K2Ga3 [I4/mmm], neutral Ga vacancy, site 4e at 0 0 0.14, Ga-rich
functional: r²SCAN
ΔEf: 1.44 eV

Ag5O2(PO4)2 [P-1]
functional: HSE06
computed energy gap: 1.46 eV

BaCdS2 [Pnma]
functional: r2SCAN+rVV10
shear modulus: 23.2 GPa
Young's modulus: 59.8 GPa
lateral contraction ratio ν: 0.29
ρ: 4.95 g cm⁻³
hydrostatic bulk modulus: 46.5 GPa
universal anisotropic index: 0.54

CaC2 [P42/mnm]
functional: evGW+BSE
exciton binding energy (lowest direct state): 0.510 eV
index of refraction at 589 nm (excitons included): 1.827
expt.: CaC2 (tetragonal, I4/mmm): refractive index 1.75 (at 589 nm, 298 K)